DFT results

Within r2SCAN+U, Fe3Cr7O16 [No. 1] is found to have a volume of 9.9 Å³/atom. In the lab, K2O (CaF2 type, Fm-3m) shows a density of 2.32 g/cm³. Within HSE, K2O (potassium monoxide) [No. 139] is found to have a calculated least direct gap of 1.13 eV, a density of 1.14 g/cm³ and an energy above competing phases of 146 meV/atom. Ba5Ta4S15 [No. 194] was studied in HSEsol, where its calculated band gap equals 0.67 eV. Within r2SCAN+rVV10, Rb3AuPb2Sn2 [No. 59] is found to have a bulk modulus of 17 GPa.